DFT results

compound  symmetry  theory  elastic constant (C44) [GPa]  elastic constant (C55) [GPa]  elastic constant (C66) [GPa]
Ca2Cu5Zn4  Fmmm, #69  r²SCAN  29.9  49.7  28.0